Simulation summary

| compound | symmetry | method | result |
|---|---|---|---|
| Rb2GeSb2 | Ibam, #72 | DFT-HSE06 | unit cell volume (20 atoms) 816.2 Å³; volume per atom 40.81 Å³ |
| LaAlO3 (lanthanum aluminate) | R3m, #160 | DFT-PBEsol | unit cell volume (hexagonal axes, 15 atoms) 201.1 Å³ |
| Be2Cd2Se3Te | C2, #5 | DFT-r2SCAN | unit cell volume 378.4 Å³; number of formula units Z 2 |
| BaPt2Zn3 | P6/mmm | r2SCAN+D3(BJ) | unit cell volume 115.1 Å³; number of atoms in the cell 6 |
| PbRu2SnO6 | P4/mmm | DFT-PBEsol | unit cell volume (Z = 1) 120.6 Å³ |
| zinc-blende aluminum arsenide | F-43m, #216 | PET-OMAD-S+D3(BJ) (machine-learned potential) | unit cell volume 178.0 Å³; number of atoms in the cell 8 |
| Au5Ag4Bi | P3m1, #156 | DFT-PBEsol | unit cell volume 203.5 Å³; number of atoms in the cell 10 |
| Pb21CoV7O32(PO4)6 | R3 | r2SCAN+rVV10 | unit cell volume (hexagonal axes, Z = 3) 3877 Å³ |
| PtNi3Si4 | P4mm, #99 | DFT-PBE | unit cell volume 100.6 Å³; number of atoms in the cell 8; volume per atom 12.58 Å³ |
| Tl2H2IBr3 | Fmm2, #42 | DFT-PBEsol | unit cell volume 899.9 Å³; number of atoms in the cell 32; volume per atom 28.12 Å³ |
| Sc3As2Se | Immm, #71 | MACE-MPA-0 (machine-learned potential) | unit cell volume 246.7 Å³; number of formula units Z 2 |
| Ni2SbTe2 | R3m, #160 | r2SCAN+rVV10 | unit cell volume (hexagonal axes) 324.3 Å³; number of formula units Z 3; volume per atom 21.62 Å³ |
| VSiP | C2/m | DFT-r2SCAN | unit cell volume 169.7 Å³; number of atoms in the cell 12 |
| YGa | Cmcm, #63 | DFT (LDA) | unit cell volume 179.5 Å³; number of formula units Z 4 |
| Sr2IrPt3Al4 | P-4m2, #115 | DFT-HSE06 | unit cell volume 193.4 Å³; number of atoms in the cell 10 |
| HfTi4N5 | I4/m | DFT-PBE | unit cell volume 201.6 Å³; number of formula units Z 2; volume per atom 10.08 Å³ |
| V3W2B4C3 | P-6m2, #187 | DFT-r2SCAN | unit cell volume 105.7 Å³; number of formula units Z 1 |
| Ti6FeTeS | P-6, #174 | PET-OMat-S (machine-learned potential) | unit cell volume (9 atoms) 143.6 Å³; volume per atom 15.96 Å³ |
| cotunnite-type calcium fluoride | - | optB88-vdW | unit cell volume 151.2 Å³; number of formula units Z 4 |
| MgPbS2 | Pmmn | PET-OMAD-S (machine-learned potential) | unit cell volume 173.7 Å³; number of formula units Z 2 |
| KAg7Mn2O6 | C2/m, #12 | PBE+U | unit cell volume (32 atoms) 502.4 Å³ |
| antiferrodistortive strontium titanate | - | SevenNet-0 (machine-learned potential) | unit cell volume (20 atoms) 245.1 Å³ |
| Ga4AsSb3 | I-42m, #121 | DFT-HSE06 | unit cell volume 437.3 Å³; number of formula units Z 2 |
| CeMgF6 | Fm-3m, #225 | DFT-r2SCAN | unit cell volume 570.6 Å³; number of atoms in the cell 32 |
| PbF4 (lead tetrafluoride) | I4/mmm, #139 | optB86b-vdW | unit cell volume 150.0 Å³; number of formula units Z 2 |
| Ba2ThAg2Se5 | C2/m, #12 | DFT-HSE06 | unit cell volume (Z = 2) 585.8 Å³ |
| TaIrO4 | P2_1/c, #14 | MACE-MPA-0 (machine-learned potential) | unit cell volume (Z = 2) 127.3 Å³ |
| dhcp cobalt | - | MACE-MPA-0 (machine-learned potential) | unit cell volume (4 atoms) 43.54 Å³; volume per atom 10.88 Å³ |
| ThCr2Si2-type LuIr2Si2 | I4/mmm | SCAN | unit cell volume 155.6 Å³; number of atoms in the cell 10 |
| MnSc2O4 | Fd-3m, #227 | r2SCAN+U | unit cell volume (56 atoms) 691.0 Å³ |
| ZrPd2Zn3 | P4mm, #99 | PET-MAD-S 1.6 (machine-learned potential) | unit cell volume 92.88 Å³; number of formula units Z 1 |
| SnWO4 (tin tungstate) | Pnma, #62 | r2SCAN+rVV10 | unit cell volume (Z = 4) 415.9 Å³ |